| Formula | Symmetry | Functional | Result |
|---|---|---|---|
| intermetallic TlPb | R-3m | DFT (PBEsol) | unit cell volume (hexagonal axes) 175.3 Å³; number of formula units Z 3 |
| In3AlO6 | P-6m2 | HSE06 hybrid DFT | unit cell volume (10 atoms) 121.9 Å³; volume per atom 12.19 Å³ |
| Ir3Ga | Cmmm | vdW-DF-cx | unit cell volume (8 atoms) 113.8 Å³ |
| Ge<sub>2</sub>S<sub>3</sub>Se | Pmc2<sub>1</sub> | r2SCAN meta-GGA | unit cell volume (12 atoms) 257.3 Å³; volume per atom 21.44 Å³ |
| As<sub>4</sub>GeHg<sub>2</sub>Sn | I-4 | DFT (PBEsol) | unit cell volume 425.7 Å³; number of formula units Z 2 |
| BePdF<sub>6</sub> (beryllium palladium fluoride) | R-3 | SevenNet-l3i5 (machine-learned potential) | unit cell volume (hexagonal axes, Z = 3) 251.0 Å³ |
| VCuAs | P4/nmm | DFT (PBEsol) | unit cell volume 83.16 Å³; number of formula units Z 2 |
| intermetallic Mg<sub>2</sub>ScNi<sub>9</sub> | R-3m | PET-OMat-S (machine-learned potential) | unit cell volume (hexagonal axes, 36 atoms) 463.3 Å³ |
| Rb2AuH | R-3m | MS1 | unit cell volume (hexagonal axes, Z = 3) 433.7 Å³ |
| intermetallic Tm<sub>6</sub>Ni<sub>2</sub>Ga | Immm | DFT (PBE) | unit cell volume 842.4 Å³; number of atoms in the cell 36 |
| intermetallic Sc<sub>2</sub>Pd<sub>5</sub>Sn | Pbam | r2SCAN meta-GGA | unit cell volume 266.9 Å³; number of formula units Z 2; volume per atom 16.68 Å³ |
| Cd<sub>4</sub>MgS<sub>4</sub>Te | R3m | HISS | unit cell volume (hexagonal axes) 788.5 Å³; number of formula units Z 3 |
| intermetallic BaSrPb | P4/nmm | r2SCAN meta-GGA | unit cell volume (6 atoms) 262.1 Å³ |
| Ti<sub>2</sub>NbTe<sub>4</sub> (titanium niobium telluride) | C2/m | PET-OMat-S (machine-learned potential) | unit cell volume (Z = 2) 342.0 Å³; volume per atom 24.43 Å³ |
| PrAgGe (praseodymium silver germanide) | P6<sub>3</sub>mc | r2SCAN meta-GGA | unit cell volume (6 atoms) 139.3 Å³; volume per atom 23.21 Å³ |
| AlAsSZn | R3m | HSE06+D3 | unit cell volume (hexagonal axes) 248.3 Å³; number of formula units Z 3 |
| Heusler GeMnRh<sub>2</sub> | - | DFT-LDA | unit cell volume (Z = 4) 207.8 Å³; volume per atom 12.99 Å³ |
| MgCuSn | F-43m | r²SCAN+rVV10 | unit cell volume (Z = 4) 233.0 Å³; volume per atom 19.42 Å³ |
| O<sub>3</sub>TeZr<sub>2</sub> | Pcca | r²SCAN+rVV10 | unit cell volume 370.1 Å³; number of atoms in the cell 24 |
| Pt<sub>5</sub>NiAs (platinum nickel arsenide) | P4/mmm | SOGGA11 | unit cell volume (Z = 1) 108.8 Å³ |
| LaScMo10 | I4/mmm | DFT (PBEsol) | unit cell volume (Z = 2) 397.4 Å³; volume per atom 16.56 Å³ |
| As<sub>3</sub>Ga<sub>4</sub>In<sub>3</sub>P<sub>4</sub> | R3m | r2SCAN meta-GGA | unit cell volume (hexagonal axes, Z = 3) 994.2 Å³ |
| Th<sub>3</sub>HfO<sub>8</sub> (thorium hafnium oxide) | I-42m | r2SCAN meta-GGA | unit cell volume 339.8 Å³; number of formula units Z 2 |
| intermetallic Hf<sub>4</sub>Mo | R-3m | SCAN+rVV10 | unit cell volume (hexagonal axes) 297.2 Å³; number of formula units Z 3; volume per atom 19.82 Å³ |